Calculated properties

Boltzmann equation in r2SCAN gives CsLu(SeO3)Br2 (P21/c) (temperature: 300) a Tr(κ_L)/3 (r2SCAN, T = 300 K) of 0.48 W/(m K), a κ_lat along the lowest-conductivity axis (T = 300 K, BTE, r²SCAN) of 0.20 W/(m K), a ratio of κ_L in the most conductive direction to that in the least conductive at 300 K (Boltzmann transport, r²SCAN) of 3.23, an average frequency-normalised phonon linewidth at 300 K (Boltzmann transport, r2SCAN) of 7.90 % and a wave-like tunneling fraction of the lattice thermal conductivity at 300 K from the Boltzmann transport equation with r2SCAN of 39.00 %.